DFT results

With r2SCAN, we obtain for Y2MgO4 [P4/mmm] a total magnetic moment per formula unit of 0.00 μB.

Calculations on nickel metasilicate (NiSiO3) [R-3] with WC (remark: other calculations of this phase find no net moment) yield a total magnetic moment per formula unit of 2.0 μB.